We ran r²SCAN on GdOCl in P4/nmm (at 600 K) and found that its median phonon group velocity (heat-carrying modes, κ$_{max}$ direction) is 2.2 km/s and its median lifetime of the phonons responsible for heat conduction along the easiest heat-flow direction is 1.7 ps.
We ran r²SCAN+U on CsFeMo2O8 in P-3 (at 300 K) and found that its median phonon group velocity (heat-carrying modes) is 2.0 km/s.
When NiPtIrO$_{6}$ in P$\bar{3}$1c (T = 300 K) is calculated with r²SCAN+U, the median v$_{g}$ of heat-carrying phonons along the direction of lowest κ is 1.6 km/s and the median lifetime of heat-carrying phonons along the direction of lowest thermal conductivity is 16 ps.
We ran r²SCAN on Nd$_{2}$Ta$_{2}$O$_{7}$Cl$_{2}$ in C2/m (T = 300 K) and found that its median v$_{g}$ of heat-carrying phonons along the direction of lowest κ is 1.9 km/s and its median lifetime of heat-carrying phonons along the direction of lowest thermal conductivity is 17 ps.
When ErZnAsO in P4/nmm (T = 600 K) is calculated with r²SCAN, the median v$_{g}$ of heat-carrying phonons along the direction of lowest κ is 2.1 km/s and the median lifetime of heat-carrying phonons along the direction of lowest thermal conductivity is 16 ps.
When alpha-ZnP$_{2}$O$_{6}$ (T = 600 K) is calculated with r²SCAN, the median v$_{g}$ of heat-carrying phonons along the direction of lowest κ is 2.1 km/s and the median lifetime of heat-carrying phonons along the direction of lowest thermal conductivity is 2.6 ps.
We ran r²SCAN+rVV10 on CsGdZnTe$_{3}$ in Cmcm (T = 300 K) and found that its median v$_{g}$ of heat-carrying phonons along the direction of lowest κ is 0.74 km/s and its median lifetime of heat-carrying phonons along the direction of lowest thermal conductivity is 15 ps.
We ran r²SCAN on BaTm$_{2}$O$_{4}$ in Pnma (T = 600 K) and found that its median v$_{g}$ of heat-carrying phonons along the direction of lowest κ is 2.1 km/s and its median lifetime of heat-carrying phonons along the direction of lowest thermal conductivity is 12 ps.
When MnNb$_{2}$S$_{6}$ in C2/m (T = 300 K) is calculated with r²SCAN+rVV10, the median phonon group velocity (heat-carrying modes, κ$_{max}$ direction) is 2.8 km/s and the median lifetime of the phonons responsible for heat conduction along the easiest heat-flow direction is 16 ps.
When TeO$_{2}$ in C2/c (T = 300 K) is calculated with r²SCAN+rVV10, the median phonon group velocity (heat-carrying modes, κ$_{max}$ direction) is 2.3 km/s and the median lifetime of the phonons responsible for heat conduction along the easiest heat-flow direction is 13 ps.
When Ge4SeS3 in P-1 (at 300 K) is calculated with r²SCAN+rVV10, the median v$_{g}$ of heat-carrying phonons along the direction of lowest κ is 1.3 km/s and the median lifetime of heat-carrying phonons along the direction of lowest thermal conductivity is 32 ps.
When CoSF in P2/m (at 600 K) is calculated with r²SCAN, the median phonon group velocity (heat-carrying modes, κ$_{max}$ direction) is 2.6 km/s and the median lifetime of the phonons responsible for heat conduction along the easiest heat-flow direction is 2.0 ps.
We ran r²SCAN on Sr$_{6}$(BP$_{4}$O$_{16}$)(PO$_{4}$) in I$\bar{4}$c2 (T = 300 K) and found that its median phonon group velocity (heat-carrying modes) is 2.6 km/s.
We ran r²SCAN on ZrCuSiAs-type LaZnAsO in P4/nmm (at 600 K) and found that its median phonon group velocity (heat-carrying modes, κ$_{max}$ direction) is 1.9 km/s and its median lifetime of the phonons responsible for heat conduction along the easiest heat-flow direction is 3.8 ps.
We ran r²SCAN on Cs$_{3}$AuSi$_{4}$ in Pmmn (T = 300 K) and found that its median phonon group velocity (heat-carrying modes, κ$_{max}$ direction) is 1.4 km/s and its median lifetime of the phonons responsible for heat conduction along the easiest heat-flow direction is 4.9 ps.
We ran r²SCAN+U on γ-MnO2 in C2/m (at 600 K) and found that its median phonon group velocity (heat-carrying modes, κ$_{max}$ direction) is 3.9 km/s and its median lifetime of the phonons responsible for heat conduction along the easiest heat-flow direction is 5.2 ps.
We ran r²SCAN+U+rVV10 on CsTi$_{2}$Cl$_{7}$ in P2$_{1}$/m (T = 300 K) and found that its median v$_{g}$ of heat-carrying phonons along the direction of lowest κ is 1.1 km/s and its median lifetime of heat-carrying phonons along the direction of lowest thermal conductivity is 7.2 ps.
When SrSbAsO$_{6}$ in P312 (T = 300 K) is calculated with r²SCAN, the median v$_{g}$ of heat-carrying phonons along the direction of lowest κ is 1.7 km/s and the median lifetime of heat-carrying phonons along the direction of lowest thermal conductivity is 14 ps.
We ran r²SCAN+rVV10 on IrSbS$_{4}$ in C2/m (T = 300 K) and found that its median v$_{g}$ of heat-carrying phonons along the direction of lowest κ is 1.1 km/s and its median lifetime of heat-carrying phonons along the direction of lowest thermal conductivity is 100 ps.
We ran r²SCAN on Ge$_{3}$Sb$_{4}$O$_{12}$ in I$\bar{4}$3d (T = 600 K) and found that its median phonon group velocity (heat-carrying modes) is 2.3 km/s.
When ordered Hg$_{0.5}$Zn$_{0.5}$S in P$\bar{4}$m2 (T = 300 K) is calculated with r²SCAN, the median v$_{g}$ of heat-carrying phonons along the direction of lowest κ is 1.2 km/s and the median lifetime of heat-carrying phonons along the direction of lowest thermal conductivity is 13 ps.
We ran r²SCAN+rVV10 on Hg$_{2}$WO$_{4}$ in C2/c (T = 300 K) and found that its median phonon group velocity (heat-carrying modes, κ$_{max}$ direction) is 1.8 km/s and its median lifetime of the phonons responsible for heat conduction along the easiest heat-flow direction is 17 ps.
We ran r²SCAN+rVV10 on BaGd$_{2}$Te$_{4}$ in Pnma (T = 300 K) and found that its median phonon group velocity (heat-carrying modes, κ$_{max}$ direction) is 1.0 km/s and its median lifetime of the phonons responsible for heat conduction along the easiest heat-flow direction is 12 ps.
When GeAsSe in C2/m (T = 600 K) is calculated with r²SCAN+rVV10, the median phonon group velocity (heat-carrying modes, κ$_{max}$ direction) is 2.0 km/s and the median lifetime of the phonons responsible for heat conduction along the easiest heat-flow direction is 5.6 ps.